compound; symmetry; theory; result
trigonal TiZr2S3Se3; P3m1, #156; rVV10; "cell volume V 210.9 Å³; number of atoms in the cell 9; volume per atom 23.43 Å³"
monoclinic Ba2Sr2Au4AsP3; C2, #5; DFT (r2SCAN); "unit cell volume 600.0 Å³; number of formula units Z 2; volume per atom 25.00 Å³"
YAgAs; P-6m2; TM; "unit-cell volume (Z = 1) 62.70 Å³; volume per atom 20.90 Å³"
PtAu; R-3m; DFT (LDA); "unit-cell volume (hexagonal axes) 93.30 Å³; number of formula units Z 3; volume per atom 15.55 Å³"
tetragonal CsCuMoO4; I-4, #82; r2SCAN+U; "cell volume 290.1 Å³; number of atoms in the cell 14"
hexagonal SrPdAu4; P-6m2, #187; hybrid DFT (HSE06); unit cell volume (Z = 1) 125.2 Å³
InBi; P63/mmc; DFT (r2SCAN); "unit-cell volume 123.7 Å³; number of formula units Z 2; volume per atom 30.92 Å³"
tetragonal ZrNbAu; P4/nmm, #129; DFT (r2SCAN); "conventional cell volume 115.4 Å³; number of atoms in the cell 6; volume per atom 19.23 Å³"
monoclinic Li2AgH3; C2/m, #12; SevenNet-0+D3(BJ) (machine-learned potential); unit-cell volume (24 atoms) 193.3 Å³
cubic K; Im-3m, #229; revPBE; "unit cell volume 134.4 Å³; number of atoms in the cell 2"
trigonal Cd8S7O; P3m1, #156; PET-MAD-S 1.6 (machine-learned potential); "unit cell volume 383.2 Å³; number of formula units Z 1"
orthorhombic TiTaIrNi5; Pmm2, #25; PET-OMat-S (machine-learned potential); unit cell volume (Z = 1) 100.4 Å³
monoclinic Hf2TiNi2Pd2As4; Pm, #6; DFT (r2SCAN); "unit cell volume 180.3 Å³; number of formula units Z 1; volume per atom 16.39 Å³"
trigonal CaMnNi2P2; P-3m1, #164; DFT (r2SCAN); unit-cell volume (6 atoms) 88.44 Å³
tetragonal Ag6InSn; P4/mmm, #123; DFT (LDA); unit cell volume (8 atoms) 138.4 Å³
tetragonal BeZn4Se5; I-4, #82; DFT (r2SCAN); conventional cell volume (20 atoms) 430.1 Å³
orthorhombic MgPt3O6; Cmmm, #65; DFT (r2SCAN); "conventional cell volume 224.0 Å³; number of formula units Z 2"
orthorhombic CdSO4; Cmcm, #63; DFT (r2SCAN); cell volume V (Z = 4) 315.6 Å³
orthorhombic ordered Sn0.125Ge0.25Si0.625; Pmm2, #25; SCAN+rVV10; "unit cell volume 176.5 Å³; number of atoms in the cell 8"
SnPbSi2O8; Pmmm; MACE-MPA-0 (machine-learned potential); "volume of the unit cell (12 atoms) 132.0 Å³; volume per atom 11.00 Å³"
rhombohedral Hf2CSn; R3m, #160; MACE-MPA-0 (machine-learned potential); "unit cell volume (hexagonal axes) 210.8 Å³; number of atoms in the cell 12"
YCuMg3S5; Cmcm; DFT (r2SCAN); "cell volume 729.6 Å³; number of formula units Z 4"
Sc2PdGa8; P4/mmm; DFT (r2SCAN); unit-cell volume (Z = 1) 187.7 Å³
tetragonal RbVN2; I-42d, #122; DFT (r2SCAN); "conventional cell volume 273.0 Å³; number of formula units Z 4"